At the GGA-PBEsol level, GaGe2Sb [I-42d, #122] (temperature: 300) shows a share of the heat-carrying phonons' scattering that is by four-phonon collisions at 300 K by the Boltzmann equation in PBEsol of 12.5 % and a free path beyond which half of the heat is carried at 300 K by the Boltzmann equation in PBEsol of 218.2 nm.